First-principles data

At the DFT (PBE) level, Ti2VAl (Fm-3m) shows a total magnetic moment of 1.35 μB/formula unit.
At the DFT (r2SCAN) level, Rb3PaU2O9 (P-3m1) shows a total magnetic moment of 0.00 μB/formula unit.